DFT results

At the r2SCAN+rVV10 shifted to the HSE06 gap level, K3LiPu2Se6 (space group C2/m) shows an index of refraction at 589 nm for light polarized perpendicular to the ab-plane of 2.36, a refractive index along the b axis at 589 nm of 3.17 and an index of refraction for a-polarized light (589 nm) of 3.19.
According to r2SCAN+rVV10 shifted to the HSE06 gap, BaZrS3 (space group Cc) has a refractive index at 589 nm at 26° to the c axis of 2.82, a refractive index along the b axis at 589 nm of 2.50 and a 589 nm refractive index along an indicatrix axis inclined at 16° to a of 2.84.
At the r2SCAN shifted to the HSE06 gap level, CaMg2TeO6 (space group R3) shows a no(589 nm) of 1.81 and an index of refraction along c at a wavelength of 589 nm of 1.79.
At the r2SCAN shifted to the HSE06 gap level, NaTlS2 (space group R-3m, rhombohedral) shows a no(589 nm) of 3.08 and an index of refraction along c at a wavelength of 589 nm of 2.89.
At the r2SCAN shifted to the HSE06 gap level, La3AtO7 (space group Cmcm) shows an index of refraction for a-polarized light (589 nm) of 2.29, a refractive index along the b axis at 589 nm of 2.28 and an index of refraction along c at a wavelength of 589 nm of 2.28.
According to r2SCAN+rVV10 shifted to the HSE06 gap, C15H10BrClO2S (space group P-1, triclinic) has a refractive index at 589 nm at 35° to the c axis of 1.80, a refractive index at 589 nm at 55° to the c axis of 1.87 and an index of refraction at 589 nm along a principal axis tilted 37° from b of 2.02.
At the r2SCAN shifted to the HSE06 gap level, RbYP2O7 (space group P21/c, monoclinic) shows a 589 nm refractive index along an indicatrix axis inclined at 15° to a of 1.56, a refractive index along the b axis at 589 nm of 1.58 and a refractive index at 589 nm at 30° to the c axis of 1.58.
According to r2SCAN shifted to the HSE06 gap, RaLuF5 (space group C2/c, monoclinic) has a 589 nm refractive index along an indicatrix axis inclined at 28° to a of 1.57, a refractive index at 589 nm at 30° to the c axis of 1.58 and a refractive index along the b axis at 589 nm of 1.58.